We ran DFT (PBEsol) on Sc3YAl2N6 (space group P-3m1, No. 164) and found that its frequency of the lowest Γ-point optical mode (negative values denote imaginary frequencies) is 97.02 cm^-1, its directionally averaged linear coefficient of thermal expansion (CTE) at room temperature is 8.657 10⁻⁶/K, its heat-capacity-weighted average of the mode Grüneisen parameters at room temperature is 1.893, its Cp(300 K) is 229.9 J/(mol K) and its S at 298.15 K is 196.9 J/(mol K). We ran PET-OMAD-S (machine-learned potential) on Hf2TaAlC4 (space group Pmmm, No. 47) and found that its frequency of the lowest Γ-point optical mode (negative values denote imaginary frequencies) is 94.11 cm^-1, its directionally averaged linear coefficient of thermal expansion (CTE) at room temperature is 7.253 10⁻⁶/K, its heat-capacity-weighted average of the mode Grüneisen parameters at room temperature is 1.912, its Cp(300 K) is 151.84 J/(mol K) and its S at 298.15 K is 156.72 J/(mol K).